Calculated properties

MoCo2Ag (space group P4/mmm) by DFT-PBE => conventional cell volume 53.45 Å³, number of atoms in the cell 4
Cu2 Ga3 Sm3 (space group Cmcm) by DFT (r2SCAN) => unit cell volume 672.3 Å³, number of formula units Z 4